crystal & space group & case & functional & frequency below which heat is carried (50%) [cm-1] & frequency below which heat is carried (90%) [cm-1] \\
\hline
cubic Ag3TaS4 & P-43m, #215 & absolute temperature 300 K & r2SCAN+rVV10 & 20 & 44 \\
triclinic Gd2NBr3 & P-1, #2 & absolute temperature 300 K & r2SCAN+rVV10 & 26 & 440 \\
rhombohedral MgTe6O13 & R-3, #148 & absolute temperature 600 K & DFT-r2SCAN & 34 & 162 \\
monoclinic SrCo3(P2O7)2 & P21/c, #14 & absolute temperature 600 K & r2SCAN+U & 60 & 205 \\
monoclinic SrNiP2O7 & P21/c, #14 & absolute temperature 300 K & r2SCAN+U & 56 & 145 \\
cubic Ba2AlSbO6 & Fm-3m, #225 & absolute temperature 600 K & DFT-r2SCAN & 79 & 311 \\
topaz-type Al2GeO4F2 & - & absolute temperature 300 K & DFT-r2SCAN & 94 & 223 \\
Mg2Sn2AsP3 & C2 & at 600 K & r2SCAN+rVV10 & 41 & 95 \\
rhombohedral CuSbS3 & R-3, #148 & absolute temperature 300 K & r2SCAN+rVV10 & 46 & 111 \\
orthorhombic NiPtO4 & Cmmm, #65 & absolute temperature 300 K & r2SCAN+U & 110 & 203 \\
orthorhombic Ba2ScGaO5 & Imma, #74 & absolute temperature 300 K & DFT-r2SCAN & 58 & 303 \\
hexagonal NaSnP & P63mc, #186 & absolute temperature 300 K & r2SCAN+rVV10 & 60 & 87 \\
CdCl2-type NiO2 & - & absolute temperature 300 K & r2SCAN+U+rVV10 & 167 & 320 \\
monoclinic ZnMnCr2F8 & C2/m, #12 & absolute temperature 300 K & r2SCAN+U & 71 & 212 \\
orthorhombic SrGa2S4 & Fddd, #70 & absolute temperature 300 K & DFT-r2SCAN & 34 & 71 \\
tetragonal MgInVO4 & P4122, #91 & absolute temperature 300 K & r2SCAN+U & 70 & 177 \\
cubic Ca3Cr2Ti3O12 & Ia-3d, #230 & absolute temperature 300 K & r2SCAN+U & 59 & 165 \\
orthorhombic NiFeO(PO4) & Pnma, #62 & absolute temperature 600 K & r2SCAN+U & 67 & 232 \\
cubic TiFeIrGa & F-43m, #216 & absolute temperature 600 K & DFT-r2SCAN & 87 & 196 \\
tetragonal NdTeCl & P4/nmm, #129 & absolute temperature 600 K & r2SCAN+rVV10 & 68 & 194 \\
tetragonal Cu2MnGaS4 & I-42m, #121 & absolute temperature 300 K & DFT-r2SCAN & 44 & 76 \\
orthorhombic TiVO4 & Pmn21, #31 & absolute temperature 600 K & r2SCAN+U & 96 & 302 \\
orthorhombic ZnSeO4 & Cmcm, #63 & absolute temperature 300 K & DFT-r2SCAN & 65 & 205 \\
orthorhombic AgScZrS4 & Imma, #74 & absolute temperature 600 K & DFT-r2SCAN & 39 & 146 \\